Computed values

crystal	symmetry	theory	result
In2SeS	R3m	r²SCAN+rVV10	unit cell volume (hexagonal axes) 334.9 Å³; number of formula units Z 3
Ge3STe2	Cm	r²SCAN+rVV10	unit cell volume (12 atoms) 301.1 Å³
BeAlSiO4(OH)	P21/c	r²SCAN+rVV10	unit cell volume (36 atoms) 309.6 Å³
body-centered cubic Nb	-	PBEsol	unit cell volume 34.98 Å³; number of atoms in the cell 2